First-principles data

formula	symmetry	theory	result
ZnMn11O16	C222	r2SCAN+U	electron effective mass 1.40 m_0
ZrPd5Pt6	Immm	r2SCAN meta-GGA	imaginary part of the dielectric constant due to interband transitions at 0.5 eV 137; imaginary part of the dielectric constant due to interband transitions at 0.75 eV 86; imaginary part of the dielectric constant due to interband transitions at 1 eV 59; imaginary part of the dielectric constant due to interband transitions at 1.25 eV 45; imaginary part of the dielectric constant due to interband transitions at 1.5 eV 33; imaginary part of the dielectric constant due to interband transitions at 2 eV 22